{"compound": "YAlO₃", "space_group": "Pnma, No. 62", "system": "n-type carriers", "method": "r²SCAN+SOC", "highest power factor over relaxation time (300 K) [×10¹⁰ W/(m K² s)]": 9.2, "highest power factor over relaxation time (600 K) [×10¹⁰ W/(m K² s)]": 24, "highest power factor over relaxation time (900 K) [×10¹⁰ W/(m K² s)]": 37}
{"compound": "GeO2", "space_group": "Ama2", "system": "electrons", "method": "r²SCAN+SOC", "highest power factor over relaxation time (300 K) [×10¹⁰ W/(m K² s)]": 2.9, "highest power factor over relaxation time (600 K) [×10¹⁰ W/(m K² s)]": 8.0, "highest power factor over relaxation time (900 K) [×10¹⁰ W/(m K² s)]": 15}
{"compound": "AgBiMo₂O₈", "space_group": "I-4m2, No. 119", "system": "n-type carriers", "method": "r²SCAN+SOC", "highest power factor over relaxation time (300 K) [×10¹⁰ W/(m K² s)]": 14, "highest power factor over relaxation time (600 K) [×10¹⁰ W/(m K² s)]": 29, "highest power factor over relaxation time (900 K) [×10¹⁰ W/(m K² s)]": 36}
{"compound": "CdZn₂Se₃", "space_group": "Cc, No. 9", "system": "valence-band holes", "method": "HSE06+SOC", "highest power factor over relaxation time (300 K) [×10¹⁰ W/(m K² s)]": 6.6, "highest power factor over relaxation time (600 K) [×10¹⁰ W/(m K² s)]": 23, "highest power factor over relaxation time (900 K) [×10¹⁰ W/(m K² s)]": 44}
{"compound": "Ca₃Cu₂Zn₂P₄", "space_group": "P-3m1, No. 164", "system": "n-type carriers", "method": "HSE06+SOC", "highest power factor over relaxation time (with a coefficient of at least 100 microvolt per K, 300 K) [×10¹⁰ W/(m K² s)]": 13}
{"compound": "Ti₂ReB₂", "space_group": "P4/mbm, No. 127", "system": "n-type carriers", "method": "r²SCAN+SOC", "remark": "The undoped crystal's own electrons and holes change the coefficient by 10 μV/K or more up to 10²¹ per cm³ at 300 K, up to 10²¹ at 600 K and up to 10²¹ at 900 K, and the second set's often at heavier doping and lower temperature too. Those values, of which some even have their sign reversed, hang on the overlap, and on giving electrons and holes the same relaxation time. r2SCAN can close a real gap. HSE06 gives these bands no gap", "highest power factor over relaxation time (300 K) [×10¹⁰ W/(m K² s)]": 0.0029}
{"compound": "Ca₂Ge₇O₁₆", "space_group": "P-4b2, No. 117", "system": "valence-band holes", "method": "HSE06+SOC", "remark": "The holes are so heavy that they may hop rather than move in bands, which the calculation assumes", "highest power factor over relaxation time (300 K) [×10¹⁰ W/(m K² s)]": 6.2, "highest power factor over relaxation time (600 K) [×10¹⁰ W/(m K² s)]": 9.9, "highest power factor over relaxation time (900 K) [×10¹⁰ W/(m K² s)]": 11}
{"compound": "RhSb2", "space_group": "P21/c", "system": "electrons", "method": "HSE06+SOC", "highest power factor over relaxation time (300 K) [×10¹⁰ W/(m K² s)]": 24, "highest power factor over relaxation time (600 K) [×10¹⁰ W/(m K² s)]": 66, "highest power factor over relaxation time (900 K) [×10¹⁰ W/(m K² s)]": 100}
{"compound": "CuBeGaSe₃", "space_group": "Cm, No. 8", "system": "n-type carriers", "method": "HSE06+SOC", "highest power factor over relaxation time (300 K) [×10¹⁰ W/(m K² s)]": 5.4, "highest power factor over relaxation time (600 K) [×10¹⁰ W/(m K² s)]": 18, "highest power factor over relaxation time (900 K) [×10¹⁰ W/(m K² s)]": 36}
{"compound": "AgAl₃As₂Te₂", "space_group": "P-4m2, No. 115", "system": "valence-band holes", "method": "HSE06+SOC", "highest power factor over relaxation time (300 K) [×10¹⁰ W/(m K² s)]": 36, "highest power factor over relaxation time (600 K) [×10¹⁰ W/(m K² s)]": 56, "highest power factor over relaxation time (900 K) [×10¹⁰ W/(m K² s)]": 68}
{"compound": "K2Mg(CO3)2", "space_group": "R-3m", "system": "holes", "method": "HSE06+SOC", "highest power factor over relaxation time (300 K) [×10¹⁰ W/(m K² s)]": 9.1, "highest power factor over relaxation time (600 K) [×10¹⁰ W/(m K² s)]": 18, "highest power factor over relaxation time (900 K) [×10¹⁰ W/(m K² s)]": 27}
{"compound": "AgSb(SO₄)₂", "space_group": "R-3, No. 148", "system": "n-type carriers", "method": "HSE06+SOC", "highest power factor over relaxation time (300 K) [×10¹⁰ W/(m K² s)]": 3.2, "highest power factor over relaxation time (600 K) [×10¹⁰ W/(m K² s)]": 7.4, "highest power factor over relaxation time (900 K) [×10¹⁰ W/(m K² s)]": 9.8}
{"compound": "palmierite-type Ba₃Nb₂O₈", "space_group": "R-3m, No. 166", "system": "n-type carriers", "method": "r²SCAN+SOC", "highest power factor over relaxation time (300 K) [×10¹⁰ W/(m K² s)]": 23, "highest power factor over relaxation time (600 K) [×10¹⁰ W/(m K² s)]": 42, "highest power factor over relaxation time (900 K) [×10¹⁰ W/(m K² s)]": 49}
{"compound": "xenotime YPO4", "space_group": "I41/amd", "system": "holes", "method": "r²SCAN+SOC", "highest power factor over relaxation time (300 K) [×10¹⁰ W/(m K² s)]": 13, "highest power factor over relaxation time (600 K) [×10¹⁰ W/(m K² s)]": 42, "highest power factor over relaxation time (900 K) [×10¹⁰ W/(m K² s)]": 60}
{"compound": "Sr2LaBiO6", "space_group": "P21/c", "system": "electrons", "method": "HSE06+SOC", "highest power factor over relaxation time (with a coefficient of at least 100 microvolt per K, 300 K) [×10¹⁰ W/(m K² s)]": 4.5}
{"compound": "CdZn₄Se₅", "space_group": "R3m, No. 160", "system": "valence-band holes", "method": "HSE06+SOC", "highest power factor over relaxation time (with a coefficient of at least 100 microvolt per K, 600 K) [×10¹⁰ W/(m K² s)]": 6.7}
{"compound": "Pt2Sc2O7", "space_group": "Fd-3m", "system": "electrons", "method": "HSE06+SOC", "highest power factor over relaxation time (300 K) [×10¹⁰ W/(m K² s)]": 8.2, "highest power factor over relaxation time (600 K) [×10¹⁰ W/(m K² s)]": 21, "highest power factor over relaxation time (900 K) [×10¹⁰ W/(m K² s)]": 32}
{"compound": "Sr2Bi2O2S3", "space_group": "C2/m", "system": "holes", "method": "HSE06+SOC", "highest power factor over relaxation time (with a coefficient of at least 100 microvolt per K, 300 K) [×10¹⁰ W/(m K² s)]": 4.8}
{"compound": "InGa₅As₄", "space_group": "R3m, No. 160", "system": "n-type carriers", "method": "r²SCAN+SOC", "remark": "The undoped crystal's own electrons and holes change the coefficient by 10 μV/K or more up to 10²¹ per cm³ at 300 K, up to 10²¹ at 600 K and up to 10²¹ at 900 K, and the second set's often at heavier doping and lower temperature too. Those values hang on the overlap, and on giving electrons and holes the same relaxation time. r2SCAN can close a real gap. HSE06 gives these bands no gap", "highest power factor over relaxation time (600 K) [×10¹⁰ W/(m K² s)]": 0.82, "highest power factor over relaxation time (900 K) [×10¹⁰ W/(m K² s)]": 1.5}
{"compound": "Cd₄TeSe₂S", "space_group": "I-42m, No. 121", "system": "n-type carriers", "method": "HSE06+SOC", "highest power factor over relaxation time (300 K) [×10¹⁰ W/(m K² s)]": 1.4, "highest power factor over relaxation time (600 K) [×10¹⁰ W/(m K² s)]": 3.8, "highest power factor over relaxation time (900 K) [×10¹⁰ W/(m K² s)]": 6.8}
{"compound": "Ba₂GaSbO", "space_group": "P2₁/m, No. 11", "system": "n-type carriers", "method": "r²SCAN+SOC", "remark": "The undoped crystal's own electrons and holes change the coefficient by 10 μV/K or more up to 10¹⁸ per cm³ at 600 K and up to 10¹⁹ at 900 K, and the second set's often at heavier doping and lower temperature too. Those values hang on the gap, and on giving electrons and holes the same relaxation time. r2SCAN usually makes a gap too narrow. HSE06 gives these bands a gap of 0.51 eV", "highest power factor over relaxation time (with a coefficient of at least 100 microvolt per K, 600 K) [×10¹⁰ W/(m K² s)]": 9.3}
{"compound": "Te₂SeO₇", "space_group": "Pmn2₁, No. 31", "system": "n-type carriers", "method": "HSE06+SOC", "highest power factor over relaxation time (300 K) [×10¹⁰ W/(m K² s)]": 15, "highest power factor over relaxation time (600 K) [×10¹⁰ W/(m K² s)]": 27, "highest power factor over relaxation time (900 K) [×10¹⁰ W/(m K² s)]": 31}
{"compound": "Sr(OH)2", "space_group": "Pnma", "system": "holes", "method": "r²SCAN+SOC", "highest power factor over relaxation time (300 K) [×10¹⁰ W/(m K² s)]": 11, "highest power factor over relaxation time (600 K) [×10¹⁰ W/(m K² s)]": 19, "highest power factor over relaxation time (900 K) [×10¹⁰ W/(m K² s)]": 22}
{"compound": "ZnInAlSe4", "space_group": "I-4", "system": "holes", "method": "HSE06+SOC", "highest power factor over relaxation time (with a coefficient of at least 100 microvolt per K, 300 K) [×10¹⁰ W/(m K² s)]": 12}
{"compound": "C₂H₆BiN₉OS", "space_group": "P-1, No. 2", "system": "valence-band holes", "method": "r²SCAN+SOC", "highest power factor over relaxation time (300 K) [×10¹⁰ W/(m K² s)]": 6.3, "highest power factor over relaxation time (600 K) [×10¹⁰ W/(m K² s)]": 8.5, "highest power factor over relaxation time (900 K) [×10¹⁰ W/(m K² s)]": 8.9}
{"compound": "La₆Ge₃S₁₄", "space_group": "P3, No. 143", "system": "n-type carriers", "method": "HSE06+SOC", "highest power factor over relaxation time (300 K) [×10¹⁰ W/(m K² s)]": 6.3, "highest power factor over relaxation time (600 K) [×10¹⁰ W/(m K² s)]": 12, "highest power factor over relaxation time (900 K) [×10¹⁰ W/(m K² s)]": 15}
{"compound": "HoMgIn", "space_group": "P-62m, No. 189", "system": "valence-band holes", "method": "HSE06", "highest power factor over relaxation time (300 K) [×10¹⁰ W/(m K² s)]": 1.0, "highest power factor over relaxation time (600 K) [×10¹⁰ W/(m K² s)]": 3.0, "highest power factor over relaxation time (900 K) [×10¹⁰ W/(m K² s)]": 4.5}